Cs<sub>4</sub>U<sub>3</sub>Mo<sub>3</sub>O<sub>20</sub> in P1 by r²SCAN => volume of the conventional unit cell 576.9 Å³, number of atoms in the cell 30, volume per atom 19.23 Å³
Zr<sub>2</sub>As<sub>5</sub> in Cmcm by r²SCAN+rVV10 => conventional cell volume 552.7 Å³, number of atoms in the cell 28, volume per atom 19.74 Å³
Ba<sub>2</sub>ZnO<sub>3</sub> in P-3m1 by SevenNet-l3i5 (machine-learned potential) => unit cell volume 105.7 Å³, number of formula units Z 1
PbLaAgSeTe2 in Cmcm by r²SCAN => conventional cell volume (24 atoms) 730.3 Å³
HS2O3Cl3 in P1 by r²SCAN+rVV10 => volume of the conventional unit cell (9 atoms) 172.6 Å³
CSi<sub>9</sub> in Imm2 by GGA-PBEsol => conventional cell volume 353.9 Å³, number of atoms in the cell 20
Sr2SnTiO6 in P4/mmm by GGA-PBE => volume of the unit cell (10 atoms) 130.4 Å³
Rh<sub>2</sub>I<sub>5</sub>Br in Cm by rev-vdW-DF2 => cell volume 523.2 Å³, number of formula units Z 2, volume per atom 32.70 Å³
ZrTa<sub>3</sub>Si<sub>4</sub> in Pmm2 by PET-OMat-S (machine-learned potential) => unit cell volume 133.5 Å³, number of atoms in the cell 8
Fe<sub>5</sub>Ir<sub>4</sub> in I4/mmm by r²SCAN+rVV10 (remark: not the ground state) => volume of the conventional unit cell 235.6 Å³, number of formula units Z 2
SbI in C2/m by r²SCAN+rVV10 => cell volume 612.2 Å³, number of formula units Z 8, volume per atom 38.26 Å³
Au<sub>4</sub>Sn<sub>3</sub> in I4/mmm by GGA-PBEsol => conventional cell volume (14 atoms) 294.6 Å³, volume per atom 21.04 Å³
Zr3MoC4 in R-3m by r²SCAN => unit-cell volume (hexagonal axes, Z = 3) 294.7 Å³
Mg2Ti3Pt23 in P2/m by r²SCAN => cell volume (Z = 1) 428.1 Å³
Si<sub>3</sub>C in P3m1 by CHGNet 0.3.0 (machine-learned potential) => volume of the unit cell (Z = 1) 56.41 Å³, volume per atom 14.10 Å³
GaAl2C in P63/mmc by rMS-RPBEl => volume of the conventional unit cell 108.6 Å³, number of formula units Z 2
fluorite-type HgF<sub>2</sub> by rev-vdW-DF2 => cell volume 175.3 Å³, number of atoms in the cell 12
BiCdSbO<sub>6</sub> in P312 by r²SCAN => conventional cell volume 121.3 Å³, number of atoms in the cell 9
Li2Al2SeS3 in C2 by r²SCAN => unit cell volume 329.6 Å³, number of formula units Z 2, volume per atom 20.60 Å³
NaInSb in P1 by GGA-PBEsol => volume of the conventional unit cell 182.5 Å³, number of atoms in the cell 6
KFe<sub>3</sub>TiO<sub>7</sub> in P312 by r²SCAN+U => cell volume 160.2 Å³, number of formula units Z 1
Fe2RhPd in P4/mmm by r²SCAN => volume of the unit cell 54.52 Å³, number of atoms in the cell 4
Al<sub>4</sub>Te<sub>2</sub>SeS in R3m by DFT-LDA => volume of the conventional unit cell (hexagonal axes) 622.1 Å³, number of formula units Z 3
Pt<sub>2</sub>Ni<sub>3</sub> in C2/m by GGA-PBEsol => unit cell volume 123.9 Å³, number of formula units Z 2, volume per atom 12.39 Å³
CeFeGe2 in Cmcm by r²SCAN+rVV10 => conventional cell volume 287.3 Å³, number of atoms in the cell 16
V(SO<sub>4</sub>)<sub>2</sub> in P1 by r²SCAN+U => unit-cell volume 429.0 Å³, number of atoms in the cell 33
LaScAl<sub>2</sub>O<sub>6</sub> in I-42m by PET-OMat-S (machine-learned potential) => unit cell volume (Z = 2) 208.4 Å³
LaB<sub>6</sub> in Pm-3m by r²SCAN => unit cell volume (7 atoms) 71.61 Å³
LaFe4B in P6/mmm by r²SCAN => cell volume 168.5 Å³, number of atoms in the cell 12
NiAl<sub>5</sub> in P4/mmm by EAM (force field) => unit cell volume 94.66 Å³, number of formula units Z 1, volume per atom 15.78 Å³
GaYBN<sub>3</sub> in P3m1 by MACE-MPA-0 (machine-learned potential) => conventional cell volume (6 atoms) 71.01 Å³
LiInO2 in P-6m2 by MACE-MPA-0 (machine-learned potential) => unit-cell volume 51.39 Å³, number of atoms in the cell 4, volume per atom 12.85 Å³